First-principles data

r2SCAN predicts that Ca2Hf3O8 (space group C2/m) (T/K = 300) has a lattice thermal conductivity (a) of 5.6 W/(m K), a lattice thermal conductivity (b) of 7.2 W/(m K) and a lattice thermal conductivity (c) of 9.0 W/(m K).
DD-RSH-CAM predicts that a substitutional Nb impurity at the Mo site (NbMo) in MoS2 (space group P63/mmc) (remark: The perfect crystal gains by a distortion that a defect or a carrier set off in another calculation, so it is probably unstable at 0 K, and these numbers are for the undistorted form) has a transition level above valence band (0/-1) of 0.51 eV and a transition level below conduction band (0/-1) of 1.32 eV.
r2SCAN+rVV10 gives Y4GaN3 (space group P63/mmc) an energy of formation of -1.64 eV per atom.
r2SCAN gives NaNbS2 (space group P63/mmc) (T/K = 300) a cubic forces at classical thermal displacements percent of harmonic of 15, a four phonon percent of heat carrying phonons scattering of 7 and a tunnelling percent of conductivity of 1.
r2SCAN gives CrPd12Pt3 (space group P4/mmm) a site moments (Cr) of -3.26 μB.
r2SCAN+U gives V2SiO4 (space group Pnma) a highest phonon frequency of 1029 cm-1, a highest longitudinal phonon frequency at gamma of 1029 cm-1, a mean phonon frequency of 443 cm-1, a Debye temperature of the mean phonon frequency of 851 K, a widest phonon gap of 215 cm-1 and a zero point energy of 82.5 meV/atom.
HSE06+SOC gives holes in Sr3Ta2O8 (space group R-3m) a Seebeck coefficient at 300 K (doping 1e+18 per cm³) of 771 μV/K, a Seebeck coefficient at 300 K (doping 1e+19 per cm³) of 572 μV/K, a Seebeck coefficient at 300 K (doping 1e+20 per cm³) of 374 μV/K and a Seebeck coefficient at 300 K (doping 1e+21 per cm³) of 177 μV/K.
r2SCAN gives Zr6ZnAs2 (space group P-62m) an absorption of a small sphere in water (400 to 700 nm) of 15 μm²/μm³ and an absorption of a small sphere in water (700 to 1350 nm) of 3.8 μm²/μm³.
PBE0 predicts that Al on Hf's site next to La on Hf's site in monoclinic HfO2 (space group P21/c) (remark: the host may rearrange around Al_Hf–La_Hf(0)) has a binding energy (positive if they attract) (Al_Hf(0) + La_Hf(0) → Al_Hf–La_Hf(0)) of 2.11 eV.
r2SCAN gives KCa(CO3)F (space group P-6m2) an electronic permittivity of 2.33, an ionic permittivity of 5.08, a refractive index of 1.53, a birefringence of 0.116, a reflectance below the gap of 0.043 and an electronic polarisability of 7.30 Å³ per formula unit.
r2SCAN predicts that the Ta2N (11-22) surface (space group P-31m) has a surface energy of 2.98 J/m².
HSE06 predicts that MgCoGe2O6 (space group P21/c) has a sizes of the largest moments within atomic spheres (Co) of 2.62 μB.
PBEsol gives the Ti2HfMoC4 (010) surface (space group C2/m) (film 4.6 angstroms in thickness) a surface energy of 3.62 J/m².
r2SCAN+rVV10 gives Cs2Pd3Po4 (space group Fmmm) a distance to the next valence band of 0.56 eV.
MACE-MPA-0 (machine-learned potential) predicts that RuPd4NiSi3 (space group Amm2) has a shear modulus (Hill average) of 55.23 GPa, a Young's modulus (Hill average) of 150.6 GPa, a Poisson's ratio (Hill average) of 0.363, a longitudinal speed of sound in a polycrystal of 5.333 km/s, a transverse speed of sound in a polycrystal of 2.470 km/s and an elastic Debye temperature of 346.6 K.
r2SCAN+U predicts that Ca3Cr2Ti3O12 (space group Ia-3d) (T/K = 600) has a lattice thermal conductivity of 3.1 W/(m K), an isotopically pure lattice thermal conductivity of 3.1 W/(m K), a lattice thermal conductivity in 100 nm grains of 2.6 W/(m K), a lattice thermal diffusivity of 0.97 mm²/s, an isochoric heat capacity of 3.15 MJ/(m³ K) and a heat capacity weighted anharmonic linewidth percent of frequency of 3.8.
HSE06 gives a substitutional Pd impurity at the Pt site (PdPt) in ZrPtIn5 (space group P4/mmm) (substitution level 1/4) a density of states within about 0.4 eV of the Fermi level of 0.378 states/eV per atom.
r2SCAN+rVV10 predicts that amorphous Ge34Te50S16 (remark: a learned potential made the glass) has a density of 4.902 g/cm³, a Young's modulus of 22.209 GPa, a mean coordination of 2.713, a mean bond length of 2.558 Å and a formation energy of -0.016 eV/atom.
r2SCAN gives the GdPd2Ga (001) surface (space group Pnma) a work function of 3.53 eV.
r2SCAN gives Rb2AcOsO6 (space group Fm-3m) a volume of 16.5 Å³ per atom.
SevenNet-l3i5 (machine-learned potential) gives BaY2S3 (space group P-3m1) a bulk modulus of 70 GPa.
r2SCAN+rVV10 with HSE06 band edges gives rhombohedral gallium oxide (01-12) on a rhombohedral ZnPdF6(01-12) substrate a valence offset (film less substrate) of 0.784 eV and a conduction offset (film less substrate) of 1.52 eV.
r2SCAN+U shifted to the HSE06 gap gives MnV(PO4)2 (space group P1) a calculated onset above band gap of 0.01 eV, an onset of direct absorption at 10 per μm of 1.89 eV, a direct absorption at 589 nm of 2.4 per μm and an efficiency of an ideal solar cell 0.5 μm thick by direct absorption of 17.0 %.
OFR2 gives ZrCu2Si (space group P63/mmc) a density of states within about 0.2 eV of the Fermi level of 0.155 states/eV per atom.
r2SCAN with HSE06 band edges gives a substitutional O impurity at the P site (OP) in BeSiAsP (space group I212121) (in the growth regime where the defect forms most readily) a formation energy with Fermi level at valence band top (charge +1) of 2.31 eV, a formation energy with Fermi level at valence band top (charge -1) of 4.63 eV and a formation energy with Fermi level at valence band top (charge -2) of 7.04 eV.
r2SCAN+rVV10 gives C12H18N2O4 (space group P21) a hole mass (along b) of 5.3 m_e and a hole mass (at 3° from a) of 23 m_e.
r2SCAN gives Sr4Ru6O18Cl (space group I23) a quadrupole coupling size (Ru) of 44.6 MHz, a highest NQR line (Ru) of 12.4 MHz, a field gradient Vzz (Cl) of 0.08 ×10²¹ V/m², a field gradient's asymmetry (Cl) of 0.00, a quadrupole coupling size (Cl) of 0.153 MHz and a highest NQR line (Cl) of 0.076 MHz.
r2SCAN+rVV10 predicts that BaCaN (space group R3m) has a unscreened plasma energy of free electrons of 2.51 eV, a least unscreened plasma energy over polarisations of 1.04 eV, a lowest plasmon of 7.05 eV, an interband onset of 0.78 eV, a sunlight absorbed by an opaque piece of 73 % and a daylight through a 10 nm film of 61 %.
r2SCAN+rVV10 gives In3SnBi (space group C2/m) a volume of 28.1 Å³ per atom.
r2SCAN+SOC predicts that AgPdAuF6 (space group P42nm) (remark: The undoped crystal's own electrons and holes change the coefficient by 10 μV/K or more up to 10¹⁸ per cm³ at 300 K, up to 10²⁰ at 600 K and up to 10²¹ at 900 K, and the second set's often at heavier doping and lower temperature too. Those values, of which some even have their sign reversed, hang on the gap, and on giving electrons and holes the same relaxation time. r2SCAN usually makes a gap too narrow. HSE06 gives these bands a gap of 1.04 eV; The holes are so heavy that they may hop rather than move in bands, which the calculation assumes) has a undoped conductivity over relaxation time (300 K) of 0.00082 ×10¹⁸ per Ω m s, a undoped conductivity over relaxation time (600 K) of 0.18 ×10¹⁸ per Ω m s and a undoped conductivity over relaxation time (900 K) of 1.2 ×10¹⁸ per Ω m s.
r2SCAN predicts that Na2NpPuN4 (space group P2/m) (at 300 K) has a frequency below which heat is carried (50%) of 70 cm-1 and a frequency below which heat is carried (90%) of 168 cm-1.
r2SCAN gives K2UO2F4 (space group C2/m) a mean Bader charge (K) of 0.91 e, a mean Bader charge (U) of 3.14 e, a mean Bader charge (O) of -0.97 e and a mean Bader charge (F) of -0.75 e.